- In₇P₂As₃Sb₂ (#8): r2SCAN meta-GGA average distance from the In site to its 4 nearest neighbors 2.678 Å